Task: estimate the r2SCAN+rVV10 with HSE06 band edges result for a Zn vacancy defect in CsErZnSe3 (space group #63).
Answer: free-to-bound emission linewidth at 300 K (electron capture in charge state -1) 0.43 eV

Task: estimate the r2SCAN+rVV10 result for CsErCdTe3 (space group #63) (at 300 K).
Answer: cubic force at classical thermal amplitudes (% of harmonic) 22, percent 4-phonon contribution to τ⁻¹ of heat-carrying phonons 13 and percentage contribution of tunneling to thermal conductivity 7

Task: estimate the r2SCAN meta-GGA result for the (1 1 1) facet of antiperovskite Co3InN (N-terminated, with Co3In beneath).
Answer: electron work function 5.11 eV

Task: estimate the r2SCAN meta-GGA result for BaAl2O(BO3)2 (space group R32).
Answer: V/N 14.9 Å^3/atom

Task: estimate the HSE06 hybrid DFT result for the (1 0 1) facet of Y2Sb (space group #129) (11.7 Å film).
Answer: calculated energy gap 0.00 eV

Q: What does r2SCAN+rVV10 give for Fr2TlCl3 (space group R-3c)?
A: The energy above the ground-state hull is 82 meV per atom, the ρ is 5.35 g/cm³ and the spin-orbit-corrected formation energy per atom is -1.805 eV atom⁻¹.

Task: estimate the r2SCAN meta-GGA result for HoNi4Cd (space group F-43m) (remark: metallic, and in good metals electrons carry most of the heat).
Answer: B/G 2.13, longitudinal wave speed c_L 4.88 km/s, shear wave velocity 2.62 km/s, Debye velocity 2.93 km/s, Debye temperature θ_D 362 K and minimum lattice thermal conductivity 0.97 W/mK

Task: estimate the r2SCAN+rVV10 result for CsTl5Bi2 (space group #71).
Answer: mean energy of the filled bismuth 6s states measured from the Fermi level -10.48 eV, bismuth 6p occupation number per atom 3.3 and mean energy of the filled bismuth 6p states measured from the Fermi level -2.05 eV

Task: estimate the DFT (PBEsol) result for Hf2N2Se (space group #71).
Answer: lowest Γ-point phonon frequency excluding acoustic modes (imaginary reported as negative) 46.41 cm-1, one-third of the trace of the high-frequency dielectric tensor 8.307 and n_avg (long-wavelength limit, mean over directions) 2.882

Q: What does rSCAN give for Ti5WCo4 (space group P4/mmm) (at 10 GPa)?
A: The density of states N(E) averaged over approximately E_F ± 0.2 eV is 0.947 states/eV per atom.

Q: What does r2SCAN+rVV10 give for TlYBr4 (space group #12)?
A: The energy above the ground-state hull is 57 meV per atom, the crystal binding energy relative to isolated atoms is 3.81 eV atom⁻¹, the ρ is 4.88 g/cm³ and the spin-orbit-corrected formation energy per atom is -1.679 eV atom⁻¹.

Q: What does r2SCAN+rVV10 give for TlBiTeSe (space group #160)?
A: The nearest-neighbour Bi–Se distance is 3.01 angstrom, the nearest-neighbour Bi–Te distance is 3.11 angstrom and the nearest-neighbour Tl–Se distance is 3.18 angstrom.

Task: estimate the r2SCAN meta-GGA result for DyPt2In (space group #194).
Answer: compression modulus 137 GPa

Q: What does r2SCAN meta-GGA give for KRbTiCl5 (space group #25) (2 + 2 superlattice)?
A: The V/N is 30.0 Å^3/atom.

Q: What does r2SCAN meta-GGA give for CaZn5Ga2 (space group #71)?
A: The ε_1 at 633 nm is -3.6 and the optical dielectric constant (imaginary part, 633 nm) is 24.

Q: What does r2SCAN meta-GGA give for CaNb2S4 (space group #57)?
A: The rigidity modulus is 46.9 GPa, the modulus of elasticity is 119 GPa, the Poisson's ratio is 0.27, the ρ is 4.19 g/cm³, the bulk modulus B is 86.4 GPa and the universal anisotropy index (5G_V/G_R + K_V/K_R − 6) is 0.69.